Si3C4 (Pbam) by r2SCAN+rVV10, from the optical spectrum -> plasma energy of the free electrons 2.07 eV
monoclinic TmDy$_2$K$_3$Se$_6$ (C2/m) by DFT-HSE06 (remark: 4f levels left out) -> calculated band gap 2.72 eV
Cs3InO3 (P21/c) by r2SCAN+rVV10 -> elastic constant (C44) 14.5 GPa, elastic constant (C55) 18.3 GPa, elastic constant (C66) 8.0 GPa, elastic constant (C15) 3.8 GPa, elastic constant (C25) 2.2 GPa, elastic constant (C35) 3.3 GPa
tetragonal InZnPd (I4/mmm) by DFT-r2SCAN -> colour CIELAB (L*) 81, colour CIELAB (a*) 10, colour CIELAB (b*) 11, colour CIELAB (C*) 15
trigonal Na$_2$CmF$_6$ (P$\bar{3}$) by DFT-r2SCAN -> electrons per atom (filled shells, Cm 6d) 1.1, band centre from the valence band top (filled shells, Cm 6d) -3.00 eV, electrons per atom (filled shells, Cm 5f) 6.6, band centre from the valence band top (filled shells, Cm 5f) -1.28 eV, electrons per atom (filled shells, F 2p) 5.6, band centre from the valence band top (filled shells, F 2p) -1.92 eV
RuBiAs (P21/c), 99Ru Mössbauer spectrum by DFT-r2SCAN -> isomer shift against Ru metal (Ru) -0.44 mm/s, quadrupole coupling (Ru) 0.15 mm/s, field gradient Vzz (Ru) 1.95 ×10²¹ V/m², field gradient's asymmetry (Ru) 0.72
trigonal IrSrTeO$_6$ (P$\bar{3}$1c) by DFT-r2SCAN -> mean on site force constant (Sr) 96 N/m, mean on site force constant (Ir) 655 N/m, mean on site force constant (Te) 637 N/m, mean on site force constant (O) 225 N/m
double perovskite RhZnLa$_2$O$_6$ by DFT-r2SCAN -> mean Bader basin volume (La) 17.5 Å³, mean Bader basin volume (Zn) 8.2 Å³, mean Bader basin volume (Rh) 10.6 Å³, mean Bader basin volume (O) 11.8 Å³